Calculated properties

| Compound | Symmetry | Theory | Remark | Result |
|---|---|---|---|---|
| rhombohedral CuNiO3 | R-3, no. 148 | r2SCAN | - | ρ_calc 6.19 g/cm³; formation energy with respect to competing phases 23 meV/atom; E_coh 4.25 eV atom⁻¹; electronic density of states at the Fermi level N(EF) 0.35 per eV per atom |
| amorphous IGTO (In:Ga:Sn = 71:23:6) | - | r²SCAN+rVV10 | a learned potential made the glass | volumetric mass density 6.583 g/cm³; Young's modulus 111.277 GPa; average cation coordination number 5.408; average nearest-neighbor bond length 2.102 Å; formation energy per atom -1.832 eV atom⁻¹ |